Simulation summary

| Compound | Symmetry | Theory | Result |
|---|---|---|---|
| LiPb | R-3m | r²SCAN | crystallographic density D$_{x}$ 7.56 g/cm3; atomization energy per atom 2.44 eV atom⁻¹; DOS at E$_{F}$ 0.40 per eV per atom |
| trigonal PtBa$_{2}$K | P3m1 | r²SCAN+rVV10 | crystallographic density D$_{x}$ 4.02 g/cm3; atomization energy per atom 3.35 eV atom⁻¹; DOS at E$_{F}$ 0.59 per eV per atom |
| triclinic Pt$_{5}$C$_{2}$O$_{2}$Cl$_{10}$ | P1 | r²SCAN+D4 | crystallographic density D$_{x}$ 5.28 g/cm3 |
| hexagonal SbBr$_{5}$ | P6$_{3}$/mmc | optB86b-vdW | crystallographic density D$_{x}$ 3.98 g/cm3; energy relative to competing phases 99 meV per atom |
| Ca4FeO5 | C2/m | r²SCAN+U | crystallographic density D$_{x}$ 3.79 g/cm3; energy relative to competing phases 37 meV per atom |
| trigonal Sn$_{2}$BF$_{4}$Cl$_{3}$ | P31m | rev-vdW-DF2 | crystallographic density D$_{x}$ 3.74 g/cm3 |
| tetragonal Ni$_{4}$Zr$_{3}$Sb$_{4}$ | I$\bar{4}$2m | r²SCAN | crystallographic density D$_{x}$ 7.47 g/cm3; atomization energy per atom 4.90 eV atom⁻¹ |
| monoclinic MoSiI$_{2}$Br$_{5}$ | P2$_{1}$ | r²SCAN+U+rVV10 | crystallographic density D$_{x}$ 4.16 g/cm3; energy relative to competing phases 10 meV per atom |